Calculated properties

formula  space group  system  method  result
MgFe4Rh5  P4/mmm, no. 123  -  r2SCAN  electrons per atom (filled shells, Fe 3d) 6.4; band centre from the Fermi level (filled shells, Fe 3d) -4.10 eV; electrons per atom (filled shells, Rh 4d) 8.5; band centre from the Fermi level (filled shells, Rh 4d) -3.08 eV
ε-Ag2V4O11  -  at T = 300 K  r2SCAN  frequency below which heat is carried (50%) 104 cm-1; frequency below which heat is carried (90%) 518 cm-1
MnSc2TiO6  R3  -  r2SCAN+U  hole mass (in the ab plane) 18 m_e
Nd2MgFeO6  P2_1/c, no. 14  -  r2SCAN+U  net moment without 4f moments 0.00 μB per formula unit